Calculated properties

When p-type conduction in scandium tantalate in No. 15 is calculated with r2SCAN+SOC, the maximum power factor per unit relaxation time (PF/τ) at room temperature is 14 ×10¹⁰ W/(m K² s), the maximum power factor per unit relaxation time (PF/τ) at 600 K is 26 ×10¹⁰ W/(m K² s) and the maximum power factor per unit relaxation time (PF/τ) at 900 K is 33 ×10¹⁰ W/(m K² s). When negative charge carriers (e⁻) in Sn2WO5 in No. 14 is calculated with r2SCAN+SOC, the maximum power factor per unit relaxation time (PF/τ) at room temperature is 5.2 ×10¹⁰ W/(m K² s), the maximum power factor per unit relaxation time (PF/τ) at 600 K is 6.5 ×10¹⁰ W/(m K² s) and the maximum power factor per unit relaxation time (PF/τ) at 900 K is 6.5 ×10¹⁰ W/(m K² s). When electrons in KMgCl3 in P4/mbm is calculated with HSE06+SOC, the maximum power factor per unit relaxation time (PF/τ) at room temperature is 2.6 ×10¹⁰ W/(m K² s), the maximum power factor per unit relaxation time (PF/τ) at 600 K is 7.2 ×10¹⁰ W/(m K² s) and the maximum power factor per unit relaxation time (PF/τ) at 900 K is 13 ×10¹⁰ W/(m K² s). When negative charge carriers (e⁻) in LaY7O12 in No. 15 is calculated with r2SCAN+SOC, the maximum power factor per unit relaxation time (PF/τ) at room temperature is 3.0 ×10¹⁰ W/(m K² s), the maximum power factor per unit relaxation time (PF/τ) at 600 K is 7.1 ×10¹⁰ W/(m K² s) and the maximum power factor per unit relaxation time (PF/τ) at 900 K is 10 ×10¹⁰ W/(m K² s). When p-type conduction in Zr2TiNi3PdAs4 in No. 6 is calculated with HSE06+SOC, the maximum power factor per unit relaxation time (PF/τ) at room temperature is 1.9 ×10¹⁰ W/(m K² s), the maximum power factor per unit relaxation time (PF/τ) at 600 K is 3.5 ×10¹⁰ W/(m K² s) and the maximum power factor per unit relaxation time (PF/τ) at 900 K is 3.1 ×10¹⁰ W/(m K² s). We ran HSE06+SOC on electrons in Ti3O3N2 in Cmcm and found that its maximum power factor per unit relaxation time (PF/τ) at room temperature is 11 ×10¹⁰ W/(m K² s), its maximum power factor per unit relaxation time (PF/τ) at 600 K is 28 ×10¹⁰ W/(m K² s) and its maximum power factor per unit relaxation time (PF/τ) at 900 K is 43 ×10¹⁰ W/(m K² s). We ran r2SCAN+SOC on p-type conduction in BiSiTe3 in No. 162 (remark: The undoped crystal's own electrons and holes change the coefficient by 10 μV/K or more up to 10¹⁹ per cm³ at 600 K and up to 10¹⁹ at 900 K, and the second set's often at heavier doping and lower temperature too. Those values, of which some even have their sign reversed, hang on the gap, and on giving electrons and holes the same relaxation time. r2SCAN usually makes a gap too narrow. HSE06 gives these bands a gap of 0.34 eV) and found that its maximum power factor per unit relaxation time (PF/τ) at room temperature is 9.4 ×10¹⁰ W/(m K² s), its maximum power factor per unit relaxation time (PF/τ) at 600 K is 25 ×10¹⁰ W/(m K² s) and its maximum power factor per unit relaxation time (PF/τ) at 900 K is 42 ×10¹⁰ W/(m K² s). We ran r2SCAN+SOC on p-type conduction in tetragonal thallium indium ditelluride in No. 140 (remark: The undoped crystal's own electrons and holes change the coefficient by 10 μV/K or more up to 10¹⁸ per cm³ at 600 K and up to 10¹⁹ at 900 K, and the second set's often at heavier doping and lower temperature too. Those values hang on the gap, and on giving electrons and holes the same relaxation time. r2SCAN usually makes a gap too narrow. HSE06 gives these bands a gap of 0.84 eV) and found that its maximum PF/τ at room temperature with a Seebeck coefficient of at least 100 μV/K in magnitude is 3.3 ×10¹⁰ W/(m K² s), its maximum PF/τ at 600 K with a Seebeck coefficient of at least 100 μV/K in magnitude is 8.4 ×10¹⁰ W/(m K² s) and its maximum PF/τ at 900 K with a Seebeck coefficient of at least 100 μV/K in magnitude is 17 ×10¹⁰ W/(m K² s). We ran HSE06+SOC on electrons in Ag2GeTe3 in Cmc21 and found that its maximum power factor per unit relaxation time (PF/τ) at room temperature is 7.8 ×10¹⁰ W/(m K² s), its maximum power factor per unit relaxation time (PF/τ) at 600 K is 19 ×10¹⁰ W/(m K² s) and its maximum power factor per unit relaxation time (PF/τ) at 900 K is 25 ×10¹⁰ W/(m K² s). We ran r2SCAN+SOC on negative charge carriers (e⁻) in Tl3SbS3 in No. 160 and found that its maximum power factor per unit relaxation time (PF/τ) at room temperature is 8.1 ×10¹⁰ W/(m K² s), its maximum power factor per unit relaxation time (PF/τ) at 600 K is 24 ×10¹⁰ W/(m K² s) and its maximum power factor per unit relaxation time (PF/τ) at 900 K is 40 ×10¹⁰ W/(m K² s). When p-type conduction in AgNb(PO4)2 in No. 12 is calculated with r2SCAN+SOC (remark: The holes are so heavy that they may hop rather than move in bands, which the calculation assumes), the maximum power factor per unit relaxation time (PF/τ) at room temperature is 9.4 ×10¹⁰ W/(m K² s), the maximum power factor per unit relaxation time (PF/τ) at 600 K is 8.0 ×10¹⁰ W/(m K² s) and the maximum power factor per unit relaxation time (PF/τ) at 900 K is 6.2 ×10¹⁰ W/(m K² s). We ran r2SCAN+SOC on p-type conduction in terbium oxychloride in No. 129 and found that its maximum power factor per unit relaxation time (PF/τ) at room temperature is 22 ×10¹⁰ W/(m K² s), its maximum power factor per unit relaxation time (PF/τ) at 600 K is 52 ×10¹⁰ W/(m K² s) and its maximum power factor per unit relaxation time (PF/τ) at 900 K is 69 ×10¹⁰ W/(m K² s). When negative charge carriers (e⁻) in Li5TaO5 in No. 15 is calculated with HSE06+SOC, the maximum power factor per unit relaxation time (PF/τ) at room temperature is 3.6 ×10¹⁰ W/(m K² s), the maximum power factor per unit relaxation time (PF/τ) at 600 K is 9.7 ×10¹⁰ W/(m K² s) and the maximum power factor per unit relaxation time (PF/τ) at 900 K is 17 ×10¹⁰ W/(m K² s). When electrons in SrZrSi3O9 in P-6c2 is calculated with HSE06+SOC, the maximum PF/τ at room temperature with a Seebeck coefficient of at least 100 μV/K in magnitude is 2.8 ×10¹⁰ W/(m K² s). When negative charge carriers (e⁻) in SrCu2SiSe4 in No. 23 is calculated with HSE06+SOC, the maximum PF/τ at 600 K with a Seebeck coefficient of at least 100 μV/K in magnitude is 6.9 ×10¹⁰ W/(m K² s) and the maximum PF/τ at 900 K with a Seebeck coefficient of at least 100 μV/K in magnitude is 16 ×10¹⁰ W/(m K² s). When negative charge carriers (e⁻) in layered perovskite lanthanum dititanate in No. 4 is calculated with r2SCAN+SOC, the maximum PF/τ at room temperature with a Seebeck coefficient of at least 100 μV/K in magnitude is 4.9 ×10¹⁰ W/(m K² s). When p-type conduction in LaCuZnP2 in No. 156 is calculated with HSE06+SOC, the maximum power factor per unit relaxation time (PF/τ) at room temperature is 8.9 ×10¹⁰ W/(m K² s), the maximum power factor per unit relaxation time (PF/τ) at 600 K is 31 ×10¹⁰ W/(m K² s) and the maximum power factor per unit relaxation time (PF/τ) at 900 K is 60 ×10¹⁰ W/(m K² s). When p-type conduction in Li3AuO3 in No. 136 is calculated with r2SCAN+SOC, the maximum power factor per unit relaxation time (PF/τ) at room temperature is 6.3 ×10¹⁰ W/(m K² s), the maximum power factor per unit relaxation time (PF/τ) at 600 K is 7.5 ×10¹⁰ W/(m K² s) and the maximum power factor per unit relaxation time (PF/τ) at 900 K is 7.7 ×10¹⁰ W/(m K² s). When p-type conduction in beta-sodium metavanadate is calculated with HSE06+SOC (remark: The holes are so heavy that they may hop rather than move in bands, which the calculation assumes), the maximum power factor per unit relaxation time (PF/τ) at room temperature is 21 ×10¹⁰ W/(m K² s), the maximum power factor per unit relaxation time (PF/τ) at 600 K is 23 ×10¹⁰ W/(m K² s) and the maximum power factor per unit relaxation time (PF/τ) at 900 K is 24 ×10¹⁰ W/(m K² s). We ran HSE06+SOC on p-type conduction in Y5ScN6 in No. 12 and found that its maximum power factor per unit relaxation time (PF/τ) at room temperature is 11 ×10¹⁰ W/(m K² s), its maximum power factor per unit relaxation time (PF/τ) at 600 K is 34 ×10¹⁰ W/(m K² s) and its maximum power factor per unit relaxation time (PF/τ) at 900 K is 73 ×10¹⁰ W/(m K² s). When p-type conduction in Sr2Bi2O2Se3 in No. 12 is calculated with r2SCAN+SOC (remark: The undoped crystal's own electrons and holes change the coefficient by 10 μV/K or more up to 10¹⁸ per cm³ at 900 K, and the second set's often at heavier doping and lower temperature too. Those values hang on the gap, and on giving electrons and holes the same relaxation time. r2SCAN usually makes a gap too narrow. HSE06 gives these bands a gap of 1.24 eV), the maximum PF/τ at room temperature with a Seebeck coefficient of at least 100 μV/K in magnitude is 8.1 ×10¹⁰ W/(m K² s). When p-type conduction in In2SiS3 in No. 2 is calculated with r2SCAN+SOC, the maximum power factor per unit relaxation time (PF/τ) at room temperature is 11 ×10¹⁰ W/(m K² s), the maximum power factor per unit relaxation time (PF/τ) at 600 K is 26 ×10¹⁰ W/(m K² s) and the maximum power factor per unit relaxation time (PF/τ) at 900 K is 37 ×10¹⁰ W/(m K² s). We ran HSE06+SOC on p-type conduction in ZnSnSbAs in No. 9 and found that its maximum PF/τ at room temperature with a Seebeck coefficient of at least 100 μV/K in magnitude is 3.1 ×10¹⁰ W/(m K² s), its maximum PF/τ at 600 K with a Seebeck coefficient of at least 100 μV/K in magnitude is 16 ×10¹⁰ W/(m K² s) and its maximum PF/τ at 900 K with a Seebeck coefficient of at least 100 μV/K in magnitude is 35 ×10¹⁰ W/(m K² s). We ran r2SCAN+SOC on p-type conduction in BiRhO3 in No. 62 (remark: The undoped crystal's own electrons and holes change the coefficient by 10 μV/K or more up to 10¹⁹ per cm³ at 600 K and up to 10²⁰ at 900 K, and the second set's often at heavier doping and lower temperature too. Those values, of which some even have their sign reversed, hang on the gap, and on giving electrons and holes the same relaxation time. r2SCAN usually makes a gap too narrow. HSE06 gives these bands a gap of 1.65 eV) and found that its maximum power factor per unit relaxation time (PF/τ) at room temperature is 20 ×10¹⁰ W/(m K² s), its maximum power factor per unit relaxation time (PF/τ) at 600 K is 38 ×10¹⁰ W/(m K² s) and its maximum power factor per unit relaxation time (PF/τ) at 900 K is 45 ×10¹⁰ W/(m K² s). We ran HSE06+SOC on holes in Ca3GeO in Pnma and found that its maximum PF/τ at 600 K with a Seebeck coefficient of at least 100 μV/K in magnitude is 21 ×10¹⁰ W/(m K² s). When negative charge carriers (e⁻) in Sr2InTaO6 in No. 225 is calculated with HSE06+SOC, the maximum power factor per unit relaxation time (PF/τ) at room temperature is 17 ×10¹⁰ W/(m K² s), the maximum power factor per unit relaxation time (PF/τ) at 600 K is 37 ×10¹⁰ W/(m K² s) and the maximum power factor per unit relaxation time (PF/τ) at 900 K is 47 ×10¹⁰ W/(m K² s). We ran HSE06+SOC on negative charge carriers (e⁻) in Be2GeSiAs4 in No. 82 and found that its maximum power factor per unit relaxation time (PF/τ) at room temperature is 6.8 ×10¹⁰ W/(m K² s), its maximum power factor per unit relaxation time (PF/τ) at 600 K is 25 ×10¹⁰ W/(m K² s) and its maximum power factor per unit relaxation time (PF/τ) at 900 K is 54 ×10¹⁰ W/(m K² s). When negative charge carriers (e⁻) in type-II clathrate germanium is calculated with HSE06, the maximum power factor per unit relaxation time (PF/τ) at room temperature is 7.2 ×10¹⁰ W/(m K² s), the maximum power factor per unit relaxation time (PF/τ) at 600 K is 20 ×10¹⁰ W/(m K² s) and the maximum power factor per unit relaxation time (PF/τ) at 900 K is 33 ×10¹⁰ W/(m K² s). When negative charge carriers (e⁻) in K4PbO4 in No. 2 is calculated with HSE06+SOC, the maximum power factor per unit relaxation time (PF/τ) at room temperature is 3.0 ×10¹⁰ W/(m K² s), the maximum power factor per unit relaxation time (PF/τ) at 600 K is 8.2 ×10¹⁰ W/(m K² s) and the maximum power factor per unit relaxation time (PF/τ) at 900 K is 14 ×10¹⁰ W/(m K² s). When negative charge carriers (e⁻) in cadmium diarsenide in No. 98 is calculated with r2SCAN+SOC (remark: The undoped crystal's own electrons and holes change the coefficient by 10 μV/K or more up to 10¹⁸ per cm³ at 900 K, and the second set's often at heavier doping and lower temperature too. Those values hang on the gap, and on giving electrons and holes the same relaxation time. r2SCAN usually makes a gap too narrow. HSE06 gives these bands a gap of 0.93 eV), the maximum PF/τ at room temperature with a Seebeck coefficient of at least 100 μV/K in magnitude is 4.8 ×10¹⁰ W/(m K² s). We ran HSE06+SOC on holes in Na2La2Ti3O10 in I4/mmm and found that its maximum power factor per unit relaxation time (PF/τ) at room temperature is 26 ×10¹⁰ W/(m K² s), its maximum power factor per unit relaxation time (PF/τ) at 600 K is 45 ×10¹⁰ W/(m K² s) and its maximum power factor per unit relaxation time (PF/τ) at 900 K is 52 ×10¹⁰ W/(m K² s). We ran HSE06+SOC on p-type conduction in Zn3Mo2O9 in No. 11 and found that its maximum power factor per unit relaxation time (PF/τ) at room temperature is 6.9 ×10¹⁰ W/(m K² s), its maximum power factor per unit relaxation time (PF/τ) at 600 K is 12 ×10¹⁰ W/(m K² s) and its maximum power factor per unit relaxation time (PF/τ) at 900 K is 14 ×10¹⁰ W/(m K² s).